Q: What does r2SCAN give for LaIr4Ge2 in P42/mnm?
A: The modulus of rigidity is 82.1 GPa, the tensile modulus is 217 GPa, the Poisson's coefficient ν is 0.32, the density ρ is 14.7 g/cm^3, the B is 204 GPa and the universal elastic anisotropy (A_U) is 0.92.